Computed values

## HfS2 in R-3m
r2SCAN+rVV10 results
modulus of elasticity in shear: 23.2 GPa
elastic modulus: 57.8 GPa
lateral contraction ratio ν: 0.25
volumetric mass density: 5.94 g cm⁻³
inverse volume compressibility: 28.5 GPa
universal anisotropy index A^U: 9.3
measured: HfS2 (P-3m1): density 6.03 g/cm³, bulk modulus 31.9 GPa

## Y$_2$PdSi$_2$ in C2/m, no. 12
r2SCAN meta-GGA results
modulus of elasticity in shear: 62.7 GPa
elastic modulus: 157 GPa
lateral contraction ratio ν: 0.25
volumetric mass density: 5.66 g cm⁻³
inverse volume compressibility: 105 GPa
universal anisotropy index A^U: 0.17

## SmCoIn5 in P4/mmm
r2SCAN meta-GGA results
modulus of elasticity in shear: 42.2 GPa
elastic modulus: 107 GPa
lateral contraction ratio ν: 0.26
volumetric mass density: 8.32 g cm⁻³
inverse volume compressibility: 75.7 GPa
universal anisotropy index A^U: 0.08

## Ba5Bi6O18 in C2/m
r2SCAN meta-GGA results
modulus of elasticity in shear: 68 GPa
elastic modulus: 172 GPa

## InNbMoO$_7$ in P2$_1$/m, no. 11
r2SCAN+rVV10 results
modulus of elasticity in shear: 44 GPa
elastic modulus: 113 GPa

## CaZn$_{10}$Al$_2$ in Fmmm, no. 69
r2SCAN meta-GGA results
modulus of elasticity in shear: 54 GPa
elastic modulus: 133 GPa

## ZrRhIr$_2$Au$_2$ in C2/m, no. 12
DFT-LDA results
modulus of elasticity in shear: 85 GPa
elastic modulus: 230 GPa

## Ti$_8$MnPd$_3$In$_4$ in P4/mmm, no. 123
r2SCAN meta-GGA results
modulus of elasticity in shear: 34 GPa
elastic modulus: 92 GPa

## Zr$_2$Nb$_2$Au in I4/mmm, no. 139
r2SCAN meta-GGA results
modulus of elasticity in shear: 44.2 GPa
elastic modulus: 120 GPa
lateral contraction ratio ν: 0.36
volumetric mass density: 9.59 g cm⁻³
inverse volume compressibility: 142 GPa
universal anisotropy index A^U: 0.14

## La$_6$FeSn$_2$ in P-62m, no. 189
r2SCAN meta-GGA results
modulus of elasticity in shear: 26 GPa
elastic modulus: 66 GPa

## V$_2$MnSi in Ama2, no. 40
r2SCAN meta-GGA results
modulus of elasticity in shear: 136 GPa
elastic modulus: 312 GPa
lateral contraction ratio ν: 0.15
volumetric mass density: 6.34 g cm⁻³
inverse volume compressibility: 150 GPa
universal anisotropy index A^U: 0.06

## Mn$_2$Zn$_6$Ga in Fmmm, no. 69
r2SCAN meta-GGA results
modulus of elasticity in shear: 46.3 GPa
elastic modulus: 118 GPa
lateral contraction ratio ν: 0.28
volumetric mass density: 7.48 g cm⁻³
inverse volume compressibility: 89.6 GPa
universal anisotropy index A^U: 0.38